| formula | theory | remark | result |
|---|---|---|---|
| cubic ScPt (110) deposited on tetragonal GeO2 (100) | r2SCAN+rVV10 with HSE06 band edges | this method failed a lab check: a barrier's change between two metals on one substrate | n-SBH 0.151 eV; p-SBH 3.60 eV |
| Bi (0001) deposited on Ti-terminated PbTiO3 (100) | r2SCAN+rVV10 with HSE06 band edges | - | n-SBH 1.54 eV |
| film of NiAs on CdTe (001) | r2SCAN with HSE06 band edges | this method failed a lab check: a barrier's change between two contacts on one III–V crystal; this method failed a lab check: a barrier's change between two nitrides or other such compounds on Si or Ge | n-SBH 0.39 eV; p-SBH 0.85 eV |
| tetragonal ZrAl3 (001) deposited on cubic BaSnO3 (110), fit 2 | r2SCAN+rVV10 with HSE06 band edges | this method failed a lab check: a barrier's change between two metals on one substrate | n-SBH -0.238 eV; p-SBH 2.82 eV |
| 3C-Ag (111) deposited on orthorhombic Ca2SiO4 (010), fit 2 | r2SCAN+rVV10 with HSE06 band edges | this method failed a lab check: a barrier's change between two metals on one substrate | n-SBH 2.43 eV; p-SBH 3.50 eV |
| Fm-3m LaS(100) on Pnma CuSbS2(001) | r2SCAN+rVV10 with HSE06 band edges | this method failed a lab check: a barrier's change between two metals on one substrate | n-SBH 0.94 eV; p-SBH 0.70 eV |
| GaN–amorphous Ga0.7La0.3O1.29N0.14 interface | r2SCAN with hybrid band edges | a learned potential made the glass; this method failed a lab check: barrier for electrons | conduction-band offset ΔE_c (Ga0.7La0.3O1.29N0.14 minus GaN) 0.862 eV |
| film of RuO2 on 6H-SiC (000-1) | r2SCAN with HSE06 band edges | this method failed its lab check | n-SBH 1.90 eV; p-SBH 1.01 eV |